At the r²SCAN+rVV10 level, C₁₀H₂₀ClNO₃ (Cc, monoclinic) shows a hole mass (at 7° from the normal to the bc plane) of 8.1 m_e, a hole mass (along b) of 17 m_e and a hole mass (at 7° from c) of 38 m_e.
According to r²SCAN+rVV10, C9H7NO4Zn (C2/c) has a hole mass (at 9° from the normal to the bc plane) of 2.8 m_e, a hole mass (at 9° from c) of 9.0 m_e and a hole mass (along b) of 14 m_e.
At the r²SCAN level, CaYO₂(O₂) (Cm, monoclinic) shows a hole mass (at 34° from a) of 3.3 m_e, a hole mass (along b) of 12 m_e and a hole mass (at 34° from the normal to the ab plane) of 14 m_e.
According to r²SCAN, CeCdAsN (P4/nmm, tetragonal) has a hole mass (in the ab plane) of 0.33 m_e and a hole mass (along c) of 0.67 m_e.